{"compound": "Sr2LaF7", "space_group": "R3m", "method": "r²SCAN", "average Sr Bader charge [e]": 1.72, "average La Bader charge [e]": 2.41, "average F Bader charge [e]": -0.84}
{"compound": "Zr3CuGa3", "space_group": "C2/m, No. 12", "method": "r²SCAN", "DOS at the Fermi level [per eV per atom]": 0.53}
{"compound": "WMoSi2", "space_group": "P21/m", "method": "r²SCAN", "DOS within ~0.2 eV of EF [states/eV per atom]": 0.117}
{"compound": "PaPdSi", "space_group": "P3m1", "method": "r²SCAN", "number of electrons in occupied 3p states per Si atom": 2.7, "EF-referenced center of mass of the occupied Si 3p partial DOS [eV]": -2.88}
{"compound": "PdNi2In", "space_group": "P4/mmm, No. 123", "method": "r²SCAN", "frequency of the lowest Γ-point optical mode (negative values denote imaginary frequencies) [1/cm]": 118.4}
{"compound": "LuVIr2Sb2", "space_group": "I-42d, No. 122", "method": "Slack's formula on r²SCAN's elastic constants", "κ_lat at 300 K from Slack's equation [W/(m K)]": 5.7}
{"compound": "La4Ti5Si4O22", "space_group": "C2/m, No. 12", "method": "r²SCAN+U", "energy above the ground-state hull [meV atom⁻¹]": 0.0, "density [g/cm3]": 4.89}
{"compound": "Ti2RuAl", "space_group": "P4/mmm", "method": "r²SCAN", "dip position in the reflection spectrum [nm]": 410, "minimum reflectance of the dip [%]": 51}
{"compound": "δ-TiN", "method": "revPBE+D3", "remark": "the same as its TO mode, since it is a metal in this method", "zone-center LO phonon frequency [1/cm]": 556}
{"compound": "Cu(100)/BaCu2O2(001)", "method": "r²SCAN+rVV10", "remark": "this method failed a lab check: work of separation", "interface separation energy [J/m²]": 1.44}
{"compound": "NaGaH4", "space_group": "Cmcm", "method": "r²SCAN", "stiffness matrix element C11 [GPa]": 31.8, "stiffness matrix element C12 [GPa]": 7.6, "stiffness matrix element C13 [GPa]": 2.9, "stiffness matrix element C22 [GPa]": 33.5, "stiffness matrix element C23 [GPa]": 8.3, "stiffness matrix element C33 [GPa]": 38.7}
{"compound": "Ca2CrNbO6", "space_group": "P21/c, No. 14", "system": "neutral point defect Nb_Ca, supercell size: 40 atoms", "method": "HSE06", "remark": "not the ground state", "calculated max. energy gap near EF [eV]": 1.847, "calculated energy gap between occupied and unoccupied states [eV]": 1.190, "net spin magnetisation per cell [μ_B]": 13, "max. atomic spin moment ms [μ_B]": 2.575}
{"compound": "WPt3Cu2", "space_group": "P4/mmm, No. 123", "method": "PET-OMAD-S (machine-learned potential)", "elastic stiffness constant C44 [GPa]": 115.7, "Poisson's ratio (Hill)": 0.325, "speed of sound (longitudinal, polycrystalline) [km s⁻¹]": 4.339, "shear sound speed (polycrystalline) [km s⁻¹]": 2.208, "Debye characteristic temperature from elastic data [K]": 306.6}
{"compound": "Mg3Nb2O8", "space_group": "C2/m, No. 12", "method": "r²SCAN", "rms atomic displacement of magnesium per Cartesian direction at 298 K [Å]": 0.075, "rms atomic displacement of niobium per Cartesian direction at 298 K [Å]": 0.065, "rms atomic displacement of oxygen per Cartesian direction at 298 K [Å]": 0.081}
{"compound": "Rb2Mg3GeAs4", "space_group": "C222, No. 21", "method": "r²SCAN+rVV10", "valence-band separation Ev1 − Ev2 [eV]": 0.16}
{"compound": "Mg6Pt5Au", "space_group": "Cmmm", "method": "r²SCAN", "Drude plasma energy ħΩ_p [eV]": 6.89, "Fermi velocity vF (rms) [×10⁵ m/s]": 11.5, "ρλ [×10⁻¹⁶ Ω m²]": 12.6, "smallest principal plasma frequency [eV]": 6.20, "max. plasma freq. [eV]": 7.98, "ρ × λ (best axis) [×10⁻¹⁶ Ω m²]": 9.49}